Computed values

| crystal | symmetry | observed | theory | result |
|---|---|---|---|---|
| coesite (SiO2) | C2/c, No. 15 | bulk modulus = 96.3 GPa (coesite) | r2SCAN+rVV10 | bulk elastic modulus 105 GPa |
| monoclinic TaNi3 | - | - | BLYP | E_f -0.36 eV/atom |